First-principles data

1. ZnMn₂SiS₅ (space group Cmm2): PET-OMat, harmonic, on a structure that the potential relaxed and DFT didn't minimum optical mode frequency at Γ from a machine-learning force field (MLFF, imaginary modes negative) 19 cm⁻¹, maximum phonon frequency at Γ from a machine-learned interatomic potential (no NAC) 502 cm⁻¹, lowest phonon frequency at cell-doubling wavevectors from a machine-learning potential (negative if imaginary) 10 cm⁻¹, most negative phonon frequency (MLIP, 0 if no imaginary modes) 0 cm⁻¹, phonon ω_max (MLIP) 516 cm⁻¹, average phonon frequency from a machine-learning interatomic potential 229 cm⁻¹
2. Sr7CdGa16Te16Se16 (space group P2), element: Cd: a learned potential, harmonic, on a structure that the potential relaxed and DFT didn't minimum optical mode frequency at Γ from a machine-learning force field (MLFF, imaginary modes negative) 33 cm⁻¹, maximum phonon frequency at Γ from a machine-learned interatomic potential (no NAC) 280 cm⁻¹, lowest phonon frequency at cell-doubling wavevectors from a machine-learning potential (negative if imaginary) 20 cm⁻¹, most negative phonon frequency (MLIP, 0 if no imaginary modes) 0 cm⁻¹, phonon ω_max (MLIP) 280 cm⁻¹, average phonon frequency from a machine-learning interatomic potential 133 cm⁻¹
3. CuAlSn₂O₆ (space group C2/m): PET-MAD, harmonic, on a structure that the potential relaxed and DFT didn't minimum optical mode frequency at Γ from a machine-learning force field (MLFF, imaginary modes negative) 23 cm⁻¹, maximum phonon frequency at Γ from a machine-learned interatomic potential (no NAC) 799 cm⁻¹, lowest phonon frequency at cell-doubling wavevectors from a machine-learning potential (negative if imaginary) 10 cm⁻¹, most negative phonon frequency (MLIP, 0 if no imaginary modes) 0 cm⁻¹, phonon ω_max (MLIP) 810 cm⁻¹, average phonon frequency from a machine-learning interatomic potential 390 cm⁻¹
4. Mg₆As (space group Pmmn): PET-MAD, harmonic, on a structure that the potential relaxed and DFT didn't minimum optical mode frequency at Γ from a machine-learning force field (MLFF, imaginary modes negative) 12 cm⁻¹, maximum phonon frequency at Γ from a machine-learned interatomic potential (no NAC) 358 cm⁻¹, lowest phonon frequency at cell-doubling wavevectors from a machine-learning potential (negative if imaginary) 6 cm⁻¹, most negative phonon frequency (MLIP, 0 if no imaginary modes) 0 cm⁻¹, phonon ω_max (MLIP) 373 cm⁻¹, average phonon frequency from a machine-learning interatomic potential 184 cm⁻¹
5. InTa₃N₆ (space group Ia3̄): PET-MAD, harmonic, on a structure that the potential relaxed and DFT didn't minimum optical mode frequency at Γ from a machine-learning force field (MLFF, imaginary modes negative) 95 cm⁻¹, maximum phonon frequency at Γ from a machine-learned interatomic potential (no NAC) 832 cm⁻¹, lowest phonon frequency at cell-doubling wavevectors from a machine-learning potential (negative if imaginary) 64 cm⁻¹, most negative phonon frequency (MLIP, 0 if no imaginary modes) 0 cm⁻¹, phonon ω_max (MLIP) 847 cm⁻¹, average phonon frequency from a machine-learning interatomic potential 375 cm⁻¹
6. SrPtSe₂ (space group Cmcm): PET-MAD, harmonic, on a structure that the potential relaxed and DFT didn't minimum optical mode frequency at Γ from a machine-learning force field (MLFF, imaginary modes negative) -20 cm⁻¹, maximum phonon frequency at Γ from a machine-learned interatomic potential (no NAC) 238 cm⁻¹, lowest phonon frequency at cell-doubling wavevectors from a machine-learning potential (negative if imaginary) 8 cm⁻¹, most negative phonon frequency (MLIP, 0 if no imaginary modes) -20 cm⁻¹, phonon ω_max (MLIP) 242 cm⁻¹
7. WMoO5 (space group P-1): PET-OMat, harmonic, on a structure that the potential relaxed and DFT didn't minimum optical mode frequency at Γ from a machine-learning force field (MLFF, imaginary modes negative) 27 cm⁻¹, maximum phonon frequency at Γ from a machine-learned interatomic potential (no NAC) 994 cm⁻¹, lowest phonon frequency at cell-doubling wavevectors from a machine-learning potential (negative if imaginary) 14 cm⁻¹, most negative phonon frequency (MLIP, 0 if no imaginary modes) 0 cm⁻¹, phonon ω_max (MLIP) 1040 cm⁻¹, average phonon frequency from a machine-learning interatomic potential 373 cm⁻¹